{"compound": "Zn(0001)/single-layer MoSSe (Se side down) junction", "method": "r2SCAN+rVV10", "unrelaxed work of adhesion [J/m^2]": 0.473, "interfacial separation d_int [Å]": 3.218, "contact work function [eV]": 4.182, "change in vacuum level upon adsorption of the 2D material [eV]": 0.834}
{"compound": "Mo(110)/single-layer Sb2Te3 junction", "method": "r2SCAN+rVV10", "remark": "the sheet didn't stay whole", "unrelaxed work of adhesion [J/m^2]": 2.09, "interfacial separation d_int [Å]": 2.41, "contact work function [eV]": 4.67, "change in vacuum level upon adsorption of the 2D material [eV]": -0.330}
{"compound": "CuZn(110)/single-layer BiOI junction", "method": "r2SCAN+rVV10", "unrelaxed work of adhesion [J/m^2]": 0.337, "interfacial separation d_int [Å]": 3.286, "contact work function [eV]": 4.801, "change in vacuum level upon adsorption of the 2D material [eV]": -0.361}
{"compound": "Cu(110)/single-layer MoSSe (Se side down) junction", "method": "r2SCAN+rVV10", "unrelaxed work of adhesion [J/m^2]": 0.989, "interfacial separation d_int [Å]": 2.307, "contact work function [eV]": 4.464, "change in vacuum level upon adsorption of the 2D material [eV]": 0.599}
{"compound": "monolayer MoSe2 on Pb(111)", "method": "r2SCAN+rVV10", "unrelaxed work of adhesion [J/m^2]": 0.441, "interfacial separation d_int [Å]": 3.313, "contact work function [eV]": 3.770, "change in vacuum level upon adsorption of the 2D material [eV]": 0.508}
{"compound": "Pt(111)/single-layer α-In2Se3 (octahedral In down) junction", "method": "r2SCAN+rVV10", "remark": "the sheet didn't stay whole", "unrelaxed work of adhesion [J/m^2]": 1.66, "interfacial separation d_int [Å]": 2.38, "contact work function [eV]": 5.85, "change in vacuum level upon adsorption of the 2D material [eV]": -1.72}
{"compound": "TiS2/single-layer arsenene junction", "method": "r2SCAN+rVV10", "unrelaxed work of adhesion [J/m^2]": 0.251, "interfacial separation d_int [Å]": 3.34, "contact work function [eV]": 5.994, "change in vacuum level upon adsorption of the 2D material [eV]": -0.440}
{"compound": "monolayer PdSe2 on Ru(10-11)", "method": "r2SCAN+rVV10", "remark": "the sheet didn't stay whole", "unrelaxed work of adhesion [J/m^2]": 4.30, "interfacial separation d_int [Å]": 1.74, "contact work function [eV]": 5.09, "change in vacuum level upon adsorption of the 2D material [eV]": 0.174}
{"compound": "Mg(10-10)/single-layer GaSe junction", "method": "r2SCAN+rVV10", "unrelaxed work of adhesion [J/m^2]": 0.336, "interfacial separation d_int [Å]": 2.86, "contact work function [eV]": 3.70, "change in vacuum level upon adsorption of the 2D material [eV]": 0.106}
{"compound": "monolayer HfS2 on MoSi2(110)", "method": "r2SCAN+rVV10", "unrelaxed work of adhesion [J/m^2]": 0.767, "interfacial separation d_int [Å]": 2.79, "contact work function [eV]": 4.17, "change in vacuum level upon adsorption of the 2D material [eV]": 0.882}
{"compound": "RuAl(110)/single-layer PtSe2 junction", "method": "r2SCAN+rVV10", "remark": "the sheet didn't stay whole", "unrelaxed work of adhesion [J/m^2]": 1.81, "interfacial separation d_int [Å]": 2.30, "contact work function [eV]": 4.84, "change in vacuum level upon adsorption of the 2D material [eV]": 0.195}
{"compound": "1T-TaS2/single-layer α-In2Se3 (octahedral In down) junction", "method": "r2SCAN+rVV10", "unrelaxed work of adhesion [J/m^2]": 0.261, "interfacial separation d_int [Å]": 3.30, "contact work function [eV]": 5.20, "change in vacuum level upon adsorption of the 2D material [eV]": -1.14}